[HSE06] rhombohedral CoRu₃Sc₂ (R-3m, rhombohedral), substitutional Ni impurity at the Co site, 1 in 4: mean density of states in a window of roughly ±0.4 eV centred on EF = 0.463 states/eV per atom, spin polarization near EF = -14.63 %, total spin magnetic moment of the cell = 2.039 μ_B, maximum local spin moment = 1.890 μ_B
[LDA] tetragonal AlCrV₂ (P4₂/mmc, tetragonal): mean density of states in a window of roughly ±0.4 eV centred on EF = 1.283 states/eV per atom
[SCAN+rVV10] MoS3 (Imma): mean density of states in a window of roughly ±0.4 eV centred on EF = 0.605 states/eV per atom
[PBEsol] Sc3Pd12Al (P4/mmm), neutral B interstitial, 32-atom cell: mean density of states in a window of roughly ±0.4 eV centred on EF = 0.486 states/eV per atom